HSE06 predicts that Co3Ni12Ir in P4/mmm has a calculated band gap of 0.00 eV.